We ran PET-MAD-S 1.6 (machine-learned potential) on Cd5S2SeTe2 in I4mm and found that its cell volume is 512.7 Å³, its number of formula units Z is 2 and its volume per atom is 25.64 Å³.
When MgFeTiO4 in P4_122 is calculated with r2SCAN+U, the unit cell volume is 306.0 Å³ and the number of formula units Z is 4.
We ran PBE on La2O3 in R-3c and found that its volume of the conventional unit cell (hexagonal axes) is 537.0 Å³ and its number of formula units Z is 6.
We ran r2SCAN on W2SiGe in C2/m and found that its conventional cell volume is 119.5 Å³, its number of formula units Z is 2 and its volume per atom is 14.94 Å³.
When In4Sn4Bi3Sb in P3m1 is calculated with r2SCAN, the cell volume is 366.0 Å³, the number of atoms in the cell is 12 and the volume per atom is 30.50 Å³.
When La2IrO5 in I4/m is calculated with r2SCAN, the cell volume V (Z = 4) is 479.7 Å³.
We ran r2SCAN on CdIr2S4 in Fd-3m and found that its unit cell volume is 1071 Å³ and its number of atoms in the cell is 56.
When Sn2PbSi5 in Cmm2 is calculated with LDA, the unit cell volume is 389.5 Å³ and the number of formula units Z is 2.
When Ta2VCo in Amm2 is calculated with r2SCAN, the conventional cell volume is 358.6 Å³, the number of atoms in the cell is 24 and the volume per atom is 14.94 Å³.
When TiV2O4 in P-3m1 is calculated with r2SCAN+U, the unit cell volume is 163.1 Å³ and the number of atoms in the cell is 14.
When Ga4NAs3 in P-43m is calculated with PET-OMAD-S (machine-learned potential), the cell volume (8 atoms) is 155.2 Å³.
When La2Ni4AuAs3 in P-4m2 is calculated with r2SCAN, the cell volume V is 173.7 Å³, the number of formula units Z is 1 and the volume per atom is 17.37 Å³.